* amorphous SiO2/HfO2 gate stack with 50% Po–50% Ta oxide dipole layer: r2SCAN (remark: a learned potential made the glass) thickness increment Δt 3.22 Å, per-cation energy referenced to the corresponding crystalline oxide 0.084 eV